r2SCAN gives tetragonal Sc₅NS₄ (space group I4/mmm) a V/N of 16.6 A^3/atom.

HSE06 predicts that ScVTe2O8 (space group P21/c) has a calculated minimum direct energy gap of 3.99 eV, a calculated band gap in the presence of spin-orbit coupling of 3.99 eV and a calculated lowest direct bandgap including spin-orbit interaction of 3.99 eV.

HSE06 + SOC predicts that CB electrons in keutschite (AgCu₂AsS₄) has a S at carrier concentration 1e+18 cm⁻³ and T = 600 K of -533 μV K⁻¹, a S at carrier concentration 1e+19 cm⁻³ and T = 600 K of -344 μV K⁻¹, a S at carrier concentration 1e+20 cm⁻³ and T = 600 K of -191 μV K⁻¹ and a S at carrier concentration 1e+21 cm⁻³ and T = 600 K of -80 μV K⁻¹.

r2SCAN predicts that Ir7Zn5B3 (space group Pmma) has a stiffness coefficient c11 of 367 GPa, a stiffness coefficient c12 of 154 GPa, a stiffness coefficient c13 of 187 GPa, a stiffness coefficient c22 of 464 GPa, a stiffness coefficient c23 of 151 GPa and a stiffness coefficient c33 of 363 GPa.